Calculations on Pm-3m PrCd(110) on Ia-3 Y2O3(110) with r²SCAN+rVV10 yield a shortest nearest-neighbor distance across the interface of 2.35 Å and an interfacial dipole energy of 1.87 eV.
Calculations on Fe3Pd12Zn (P4/mmm) with r2SCAN meta-GGA yield an average Bader charge of Fe of 0.85 e, an average Bader charge of Pd of -0.26 e and an average Bader charge of Zn of 0.55 e.
With a learned potential, on slabs that it relaxed and DFT didn't, we obtain for Tm6RuTe2 (P-62m) (face: (0 0 1)) a Wulff-averaged surface energy from slabs optimized by a machine learning interatomic potential without DFT relaxation of 0.94 J/m^2, a Wulff area fraction of the main facet family from slabs relaxed with a machine-learning potential but not with DFT of 63 %, a Wulff shape flatness (MLIP-relaxed slabs, no DFT relaxation) of 1, an elongation of the Wulff polyhedron based on surface slabs relaxed by a machine-learned force field instead of DFT of 1.51, a Wulff shape sphericity (MLIP-relaxed slabs, no DFT relaxation) of 0.91 and a relative area of the {001} form in the equilibrium morphology (slabs optimised with a machine-learning force field, not by DFT) of 3 %.
With r2SCAN meta-GGA, we obtain for KLi3Pa4O12 (Im-3) a 2p orbital population per O atom (occupied states) of 4.7 and an oxygen 2p band centre (filled states only, valence band top at zero) of -1.68 eV.
With HSE06 hybrid DFT, we obtain for SnSi5 (I-4m2) a calculated electronic band gap of 0.9 eV.
Calculations on a (010) slab of rubidium tribromoplumbate (Cmcm) with r²SCAN+rVV10 yield a γ_surf of 0.3 J/m^2.
Calculations on elpasolite Rb2NaYF6 (Fm-3m) with r²SCAN+U ΔSCF, scaled to measurement yield an estimated lowest 4f→5d absorption energy of Ce³⁺ of 3.99 eV.
With r2SCAN meta-GGA, we obtain for Sc2(SeO3)3·3H2O (R3c) a frequency of the strongest IR mode of 3384 cm⁻¹, an absolute infrared intensity of the most intense band of 2566 km/mol, a total infrared intensity of 19162 km/mol and a frequency of the highest polar LO mode of 3654 cm⁻¹.